Calculated properties

Task: estimate the DFT (r2SCAN) result for the La-Ni-Al compound La<sub>5</sub>Ni<sub>2</sub>Al<sub>3</sub> [Cmcm].
Answer: elastic tensor component C<sub>11</sub> 104 GPa, elastic tensor component C<sub>12</sub> 28.9 GPa, elastic tensor component C<sub>13</sub> 33.7 GPa, elastic tensor component C<sub>22</sub> 87.0 GPa, elastic tensor component C<sub>23</sub> 41.0 GPa and elastic tensor component C<sub>33</sub> 75.1 GPa

Q: What does DFT (r2SCAN) give for CaAu(SeO<sub>3</sub>)<sub>2</sub> [C2/c]?
A: The elastic tensor component C<sub>11</sub> is 55.0 GPa, the elastic tensor component C<sub>12</sub> is 28.8 GPa, the elastic tensor component C<sub>13</sub> is 30.5 GPa, the elastic tensor component C<sub>22</sub> is 114 GPa, the elastic tensor component C<sub>23</sub> is 64.1 GPa and the elastic tensor component C<sub>33</sub> is 98.7 GPa.

Task: estimate the DFT (r2SCAN) result for the Fe-Al compound FeAl<sub>3</sub> [P4<sub>2</sub>/mnm].
Answer: elastic tensor component C<sub>11</sub> 241 GPa, elastic tensor component C<sub>12</sub> 61.1 GPa, elastic tensor component C<sub>13</sub> 89.4 GPa, elastic tensor component C<sub>33</sub> 146 GPa, elastic tensor component C<sub>44</sub> 107 GPa and elastic tensor component C<sub>66</sub> 101 GPa

Task: estimate the DFT (r2SCAN) result for ZrAgAu [Imm2].
Answer: elastic tensor component C<sub>44</sub> 69.8 GPa, elastic tensor component C<sub>55</sub> 46.4 GPa and elastic tensor component C<sub>66</sub> 90.5 GPa

Task: estimate the DFT (r2SCAN) result for Ca<sub>2</sub>GeN [Cmcm].
Answer: elastic tensor component C<sub>55</sub> 38.8 GPa

Q: What does DFT (r2SCAN) give for Ti<sub>3</sub>NiIr<sub>2</sub>InAl<sub>2</sub> [Amm2]?
A: The elastic tensor component C<sub>11</sub> is 259 GPa, the elastic tensor component C<sub>12</sub> is 126 GPa, the elastic tensor component C<sub>13</sub> is 106 GPa, the elastic tensor component C<sub>22</sub> is 292 GPa, the elastic tensor component C<sub>23</sub> is 134 GPa and the elastic tensor component C<sub>33</sub> is 306 GPa.

Task: estimate the DFT (r2SCAN) result for Mg<sub>2</sub>WMoN<sub>4</sub> (magnesium tungsten molybdenum nitride) [P-6m2].
Answer: elastic tensor component C<sub>11</sub> 599 GPa, elastic tensor component C<sub>12</sub> 170 GPa, elastic tensor component C<sub>13</sub> 89.1 GPa, elastic tensor component C<sub>33</sub> 560 GPa and elastic tensor component C<sub>44</sub> 183 GPa

Q: What does r2SCAN+U give for MnVO<sub>3</sub>-II?
A: The elastic tensor component C<sub>44</sub> is 87.4 GPa, the elastic tensor component C<sub>55</sub> is 111 GPa and the elastic tensor component C<sub>66</sub> is 82.3 GPa.